First-principles data

1. Na2EuP4O12 [P4/nbm]: DFT (r2SCAN) mean atoms-in-molecules (AIM) basin volume for Na 8.5 Å³, mean atoms-in-molecules (AIM) basin volume for Eu 18.0 Å³, mean atoms-in-molecules (AIM) basin volume for P 2.9 Å³, mean atoms-in-molecules (AIM) basin volume for O 16.0 Å³
2. Ca2CdO3 [#71]: hybrid DFT (HSE06) cell volume per atom 14.4 Å³/atom
3. Cu3Ge4RhY2 [#115]: DFT (r2SCAN) color coordinate L* 77, a* coordinate in CIELAB color space 2, color parameter b* -1, CIELAB chroma C* 2
4. LiSrBO3 [P21/c], at 600 K: DFT (r2SCAN) median mean free path of heat carriers 11 nm, median group velocity of heat-carrying phonons 2.9 km s⁻¹, median relaxation time of heat-carrying phonons 3.2 ps
5. aluminium oxyfluoride [#62]: hybrid DFT (HSE06) cell volume per atom 10.1 Å³/atom
6. CuAuSn [I4/mmm]: MACE-MPA-0 (machine-learned potential) lowest Γ-point phonon frequency excluding acoustic modes (imaginary reported as negative) 25.61 cm^-1
7. C2SiZr4 [#63], (130) surface plane: DFT (r2SCAN) E_vac − EF 3.79 eV
8. GaNTi3 [#127]: DFT (r2SCAN) interband part of Im ε(ω) at a photon energy of 3 eV 13, interband part of Im ε(ω) at a photon energy of 5 eV 8.0
9. Hf5P7Pd9 [#38]: DFT (r2SCAN) mean interband ε″ (800–2500 nm) 28
10. GaPt2Sc2 [#71]: DFT (r2SCAN) maximum ρλ over the transport axes 39.7 ×10⁻¹⁶ Ω m²
11. GeMoSi3W [#123], substitutional Nb impurity at the W site (next to 2 Ge and 8 Si), 1 in 8: r2SCAN+rVV10 energy of substitution -0.65 eV
12. alpha-S [Fddd]: r2SCAN+rVV10 theoretical VBM–CBM gap 2.22 eV; vs observed: band gap 2.6 eV (300 K)